DFT results

Compound & Space group & Method & Result \\
\hline
rhombohedral Ba₂AuO₂Br & R3̄m & HSE06 hybrid DFT & unit-cell volume (hexagonal axes) 488.8 Å³; number of atoms in the cell 18; volume per atom 27.16 Å³ \\
D022 VAl3 & I4/mmm & MACE-MPA-0 (machine-learned potential) & unit-cell volume (Z = 2) 113.8 Å³ \\
trigonal CoNi₂Al₃ & P3̄m1 & HSE06 hybrid DFT & unit-cell volume 69.33 Å³; number of atoms in the cell 6 \\
HfVNbS6 & P3m1 & PBE+D3(BJ) & unit cell volume 168.5 Å³; number of formula units Z 1 \\
BaMgS2 & Cmcm & HSE06 hybrid DFT & unit cell volume 418.9 Å³; number of atoms in the cell 16 \\
Bi2Cd & I4/mmm & r2SCAN+rVV10 & unit-cell volume (Z = 2) 169.1 Å³ \\
NiAs-type vanadium monophosphide & - & DFT (PBEsol) & volume of the conventional unit cell (4 atoms) 51.53 Å³ \\
orthorhombic barium chloride iodide & Pnma & r2SCAN meta-GGA & unit cell volume 422.8 Å³; number of formula units Z 4 \\